| Formula | Symmetry | Method | Unit-cell volume [Å³] | Number of formula units Z |
|---|---|---|---|---|
| Cd4ZnHgSe5Te | Cm | PBEsol | 678.3 | 2 |